Task: estimate the WC result for tetragonal Pd₃Ag in No. 139.
Answer: conventional cell volume (Z = 2) 121.2 Å³

Task: estimate the PET-MAD-S 1.6 (machine-learned potential) result for tetragonal SrHfBi₂Sb₄ in No. 123.
Answer: conventional cell volume (Z = 1) 224.6 Å³

Q: What does PBEsol give for orthorhombic Cs₂Au₄AsP in No. 38?
A: The conventional cell volume is 505.7 Å³ and the number of formula units Z is 2.

Task: estimate the MS-B86bl result for Cs2ZrI6 in Fm-3m.
Answer: conventional cell volume (Z = 4) 1955 Å³ and volume per atom 54.30 Å³

Q: What does r2SCAN+rVV10 give for orthorhombic SO₂ (sulfur dioxide) in No. 41?
A: The conventional cell volume (Z = 4) is 203.5 Å³ and the volume per atom is 16.96 Å³.

Q: What does r²SCAN give for CaGeTe2 in P4/mmm?
A: The conventional cell volume (Z = 1) is 119.4 Å³.

Task: estimate the r²SCAN result for orthorhombic Ga₅N₂P₃ in No. 44.
Answer: conventional cell volume (Z = 2) 325.4 Å³

Task: estimate the r2SCAN+rVV10 result for SeO in Ama2.
Answer: conventional cell volume 140.5 Å³, number of formula units Z 4 and volume per atom 17.56 Å³

Q: What does r²SCAN give for tetragonal SrAu₃Ga in No. 129?
A: The conventional cell volume is 222.8 Å³ and the number of formula units Z is 2.

Q: What does revPBE+D3(BJ) give for wurtzite cadmium telluride?
A: The conventional cell volume (4 atoms) is 137.7 Å³.

Q: What does PBEsol give for tetragonal La₂CoSnO₆ in No. 123?
A: The conventional cell volume is 122.9 Å³ and the number of atoms in the cell is 10.

Q: What does SevenNet-0 (machine-learned potential) give for tetragonal EuZn₂Ge₂ in No. 139?
A: The conventional cell volume is 202.7 Å³, the number of atoms in the cell is 10 and the volume per atom is 20.27 Å³.

Task: estimate the r²SCAN result for orthorhombic Mn₂Ru₃Si in No. 71.
Answer: conventional cell volume 310.6 Å³ and number of atoms in the cell 24

Q: What does MEAM (force field) give for tetragonal Co₅Pt₄ in No. 139?
A: The conventional cell volume is 238.7 Å³, the number of atoms in the cell is 18 and the volume per atom is 13.26 Å³.

Task: estimate the r2SCAN+D3(BJ)-ATM result for tetragonal Ta₂W in No. 123.
Answer: conventional cell volume (6 atoms) 102.6 Å³

Q: What does r²SCAN give for orthorhombic Ba₄ZnO in No. 63?
A: The conventional cell volume (Z = 4) is 1075 Å³.

Task: estimate the HSE06 result for orthorhombic SrAlGaS₄ in No. 23.
Answer: conventional cell volume 332.8 Å³ and number of formula units Z 2

Task: estimate the r2SCAN+U+rVV10 result for Cu(BF4)2 in C2/m.
Answer: conventional cell volume 250.1 Å³ and number of atoms in the cell 22

Task: estimate the HSE06 result for tetragonal Pd₂Ag₂Zn in No. 139.
Answer: conventional cell volume 157.2 Å³, number of formula units Z 2 and volume per atom 15.72 Å³

Task: estimate the SevenNet-l3i5 (machine-learned potential) result for rhombohedral ReRu in No. 166.
Answer: conventional cell volume (hexagonal axes, Z = 3) 87.04 Å³ and volume per atom 14.51 Å³

Task: estimate the r²SCAN result for KInF3 in R3.
Answer: conventional cell volume (hexagonal axes, 30 atoms) 567.4 Å³

Task: estimate the MS-B86bl result for rhombohedral HfZrSbP in No. 160.
Answer: conventional cell volume (hexagonal axes) 248.6 Å³ and number of formula units Z 3

Task: estimate the r2SCAN+rVV10 result for trigonal Sc₂Se in No. 164.
Answer: conventional cell volume 203.1 Å³, number of atoms in the cell 9 and volume per atom 22.56 Å³

Task: estimate the PET-OMat-S (machine-learned potential) result for orthorhombic Fe₃NiCo₂ in No. 65.
Answer: conventional cell volume (Z = 2) 137.4 Å³

Task: estimate the r2SCAN+U+rVV10 result for orthorhombic Li₂CuO₂ (lithium cuprate) in No. 71.
Answer: conventional cell volume 96.10 Å³ and number of atoms in the cell 10

Task: estimate the r²SCAN result for Hf4SnC2As in P-6m2.
Answer: conventional cell volume (Z = 1) 132.3 Å³

Task: estimate the GFN1-xTB (tight binding) result for monoclinic W₄S₆TeSe in No. 8 (remark: doubtful: it relaxed to a cell whose proportions differ from the given one's by over 8%).
Answer: conventional cell volume (24 atoms) 422.1 Å³

Task: estimate the PBE0 result for monoclinic Ba₄Mg₃(CO₃)₆(C₂O₄) in No. 5.
Answer: conventional cell volume (74 atoms) 932.4 Å³

Q: What does vdW-DF2 give for ZrSnSe4 in P2/c?
A: The conventional cell volume (12 atoms) is 356.0 Å³.

Task: estimate the MS1 result for tetragonal Mg₂PtPd in No. 123.
Answer: conventional cell volume (4 atoms) 61.68 Å³

Task: estimate the r2SCAN+rVV10 result for trigonal Pb₂MgCl₆ in No. 147.
Answer: conventional cell volume 219.2 Å³, number of atoms in the cell 9 and volume per atom 24.35 Å³

Q: What does PBEsol give for orthorhombic ZrMnPt₂ in No. 47 (remark: not the ground state)?
A: The conventional cell volume (Z = 1) is 61.69 Å³ and the volume per atom is 15.42 Å³.